Formula & Space group & Case & Theory & Remark & Result \\
\hline
Rb₂TlAgBr₆ & P2₁/c, no. 14 & - & r2SCAN+rVV10 & - & mean Bader charge on rubidium atoms 0.86 e; mean Bader charge on thallium atoms 1.09 e; mean Bader charge on silver atoms 0.58 e; mean Bader charge on bromine atoms -0.56 e \\
Nb₅Mo₄Ru & P4/mmm, no. 123 & - & DFT (r2SCAN) & - & volume-specific absorption cross-section σ_abs/V of a small sphere in H₂O (400–700 nm) 11 μm²/μm³; volume-specific absorption cross-section σ_abs/V of a small sphere in H₂O (700–1350 nm) 3.5 μm²/μm³ \\
NaLi₂BO₃ & P2₁/c, no. 14 & - & r2SCAN shifted to the HSE06 gap & - & refractive index at 589 nm at 52° to the c axis 1.54; n (E ∥ b, λ = 589 nm) 1.56; refractive index at 589 nm in a direction 36° from the a axis 1.58 \\
Ba₂SnOF₆ & Cc, no. 9 & - & DFT (r2SCAN) & - & optical dielectric constant 2.52; ε_ionic 7.57; refr. index 1.59; birefringence 0.046; sub-gap reflectivity R 0.051; electronic polarisability 12.8 Å³ per formula unit \\
(001)-oriented ScCoGe surface & Pnma, no. 62 & Sc termination above Ge & DFT (r2SCAN) & - & isotropic surface stress f (tensile positive) 0.8 N/m \\
Cu₁₀W₈O₂₉ & Fmm2, no. 42 & - & hybrid DFT (HSE06) & - & calculated bandgap energy 1.0 eV \\
YScOSe₂ & P4/nmm, no. 129 & - & HISS+SOC & - & calculated Eg (direct) 0.833 eV \\
B19 TiPt & - & uniaxial strain ε = +4.5% along [001] & BLYP & without LO-TO splitting & top zone-centre optical mode 225 cm-1 \\
Bi₃GaO₆ & Cmc2₁, no. 36 & - & DFT (r2SCAN) & - & calculated band gap of the nonpolar reference structure 2.02 eV \\
In3GaAl2P6 & Pmm2 & - & DFT (r2SCAN) & - & longitudinal sound velocity vl (polycrystalline) 5.854 km s⁻¹; aggregate shear-wave velocity VS 3.286 km s⁻¹; Debye characteristic temperature from elastic data 383.4 K \\
Ag₂AuF₃ & C2/m, no. 12 & - & hybrid DFT (HSE06) & - & calculated bandgap energy 0.0 eV \\
MnTaMoO₆ & P4₂nm, no. 102 & - & r2SCAN+U & - & convex hull distance ΔE_hull 41 meV atom⁻¹; mass per unit volume 6.82 g/cm3; formation energy with SOC -2.489 eV atom⁻¹ \\